First-principles data

Within r2SCAN+rVV10, the NiSi (011)/YP (100) interface is found to have a W$_{sep}$ of 1.81 J m⁻², a shortest interatomic distance across the interface of 2.26 Å and a contact potential difference Φ(film) − Φ(substrate) of 0.80 eV.
Within r2SCAN+rVV10, Ir (111) on a LiTaO$_{3}$ (10$\bar{1}$0) substrate (remark: this method failed a lab check: a work of adhesion's change between two substrates) is found to have a W$_{sep}$ of 1.34 J m⁻², a work of adhesion (limited to the metal's work of cohesion) of 1.34 J m⁻² and a Young contact angle θ$_{Y}$ of 123 deg.